- Ruddlesden-Popper Al2Gd2SrO7: r2SCAN maximum sphere-projected spin moment 6.85 μ_B
- MnRa2Cl6 in P21/c, No. 14: r2SCAN+U+rVV10 shifted to the HSE06 gap index of refraction at 19° to the a-axis for a wavelength of 589 nm 1.77, index of refraction along b at a wavelength of 589 nm 1.79, 589 nm refractive index for polarization 52° off the c-axis 1.79
- HfMgN2 in R-3m, No. 166: GW (G₀W₀@r2SCAN) theoretical energy gap 2.36 eV
- glassy Se-Ge-As-Te (25 at.% Ge, 14 at.% As and 6 at.% Te, balance Se): r2SCAN+rVV10 (remark: a learned potential made the glass) ion-clamped dielectric constant 8.09, static permittivity εs 12.1
- Th(NO3)2(OH)2·2H2O in C2/c, holes: r2SCAN + SOC (remark: The holes are so heavy that they may hop rather than move in bands, which the calculation assumes) 300 K Seebeck coefficient when doped to 1e+18 carriers per cubic centimeter 804 μV/K, 300 K Seebeck coefficient when doped to 1e+19 carriers per cubic centimeter 605 μV/K, 300 K Seebeck coefficient when doped to 1e+20 carriers per cubic centimeter 406 μV/K, 300 K Seebeck coefficient when doped to 1e+21 carriers per cubic centimeter 203 μV/K
- Sr2GeSi2 in C2/m, No. 12: r2SCAN ⟨q_Bader⟩(Sr) 1.34 e, ⟨q_Bader⟩(Ge) -0.90 e, ⟨q_Bader⟩(Si) -0.89 e
- Sr3CaZn2 in P4/mmm: PBEsol volume per atom 33.7 A^3/atom
- zinc blende Ge0.5Si0.5 in F-43m, No. 216, conduction-band electrons: HSE06 + SOC 900 K Seebeck coefficient when doped to 1e+18 carriers per cubic centimeter -625 μV/K, 900 K Seebeck coefficient when doped to 1e+19 carriers per cubic centimeter -458 μV/K, 900 K Seebeck coefficient when doped to 1e+20 carriers per cubic centimeter -265 μV/K, 900 K Seebeck coefficient when doped to 1e+21 carriers per cubic centimeter -114 μV/K